{"compound": "monoclinic strontium titanium vanadium oxide (SrTiVO5)", "space_group": "C2/c, No. 15", "method": "r2SCAN+U shifted to the HSE06 gap", "static index of refraction (electronic only)": 2.15, "high-frequency dielectric constant ε∞": 4.61, "refractive index at a wavelength of 589 nm": 2.35, "long-wavelength refractive-index anisotropy": 0.125, "birefringence at 589 nm": 0.204, "direct absorption onset at α = 1 μm⁻¹ [eV]": 2.13}